First-principles data

Formula & Space group & Case & Theory & Remark & Result \\
\hline
monoclinic Na$_2$HgSiSeTe$_3$ & Cm & - & r2SCAN & doubtful & mean electronic relative permittivity 7.079; long-wavelength refractive index (mean over directions) 2.661 \\
cubic FeZn$_6$ & Fm-3m & magnetic ordering: ferromagnetic & LDA & - & density of states within about 0.4 eV of the Fermi level 0.376 states/eV per atom; largest spin moment on one atom 1.148 μB \\
hexagonal Zr$_2$Ir$_3$Al & P6$_3$/mmc & - & r2SCAN & - & width of hyperbolic range 0.00 eV; mean interband ε2 from 800 to 2500 nm 43 \\
HfH2S & R3m & - & r2SCAN & - & electron effective mass 0.45 electron masses \\